DFT results

Ba4SrLa3Te8 in R-3m; r2SCAN+rVV10; theoretical E_gap with SO coupling: 0.00 eV
orthorhombic Au8 Cu1 Si2 in Immm, no. 71; DFT (r2SCAN); theoretical E_gap with SO coupling: 0.00 eV